Sc2BiGaO (space group P4/mmm) by MACE-MPA-0 (machine-learned potential) → cell volume V (Z = 1) 96.72 Å³, volume per atom 19.34 Å³
Sc₂Pd₃Cu₃ (space group Pmmm, No. 47) by r²SCAN → cell volume V (8 atoms) 118.6 Å³
Ca₂Ag₁₂Ga₅ (space group R3̄m, No. 166) by r²SCAN → cell volume V (hexagonal axes, Z = 3) 1074 Å³, volume per atom 18.84 Å³
Mg₁₁Mn₇Fe₂GaRhGe₈O₄₀ (space group R3m, No. 160) by r²SCAN+U → cell volume V (hexagonal axes) 2209 Å³, number of formula units Z 3